Nb₂Fe₃Ge in P6₃/mmc was studied in r2SCAN, where its magnetic moment per formula unit equals 0.00 μB.
HfZrTi₂Al₂ in P6̄m2 was studied in r2SCAN, where its total magnetic moment equals 0.00 μB per formula unit.
Ca₃Ga₂Ge₂ in Immm was studied in r2SCAN, where its net moment per formula unit equals 0.00 μB.
CsLi₂TcBr₈ in P1̄ was studied in r2SCAN+rVV10, where its magnetic moment per formula unit equals 0.00 μB.
Within HSE06, SmCoSb₂ in P4/nmm (remark: another spin order may be lower) is found to have a total magnetic moment per formula unit of 7.74 μB.
Within PBE, Ni₂Be₅N₂ in Immm is found to have a total magnetic moment of 0.00 μB/formula unit.
FeHf₂NbO₈ in Cmm2 was studied in TPSS (remark: another spin order may be lower), where its magnetic moment per formula unit equals 3.00 μB.
Within r2SCAN+rVV10, Bi₂O₂S (bismuth oxysulfide) in I4/mmm is found to have a total spin moment of 0.00 μB/formula unit.
Within PBEsol, Ni₃Cu in Pmmn is found to have a net magnetic moment of 1.48 μB/formula unit.
Within r2SCAN+rVV10, V6Ni16Si7 in Fm-3m (remark: the magnetic order is undecided) is found to have a magnetic moment per formula unit of 3.41 μB.
Within LDA, SrMn2As2 in P-3m1 (remark: not the ground state) is found to have a total spin moment of 4.22 μB per formula unit.
Mg₂Tl in P6̄2m was studied in r2SCAN, where its magnetic moment equals 0.00 μB per formula unit.